First-principles data

According to r2SCAN, MgThPN (space group P4/nmm, no. 129) has a total magnetic moment per formula unit of 0.00 μB.
At the r2SCAN level, IrGd2O5 (space group P4/ncc, no. 130) (remark: the magnetic order is undecided) shows a total spin moment of 0.00 μB/formula unit.